Simulation summary

crystal	symmetry	system	theory	E_surf [J m⁻²]
MgZr5Zn4	P4/mmm	(110) surface, 9.4 Å film	DFT-r2SCAN	1.68
Be4Si3BC3N (10-10)	P63mc, no. 186	-	DFT-r2SCAN	1.98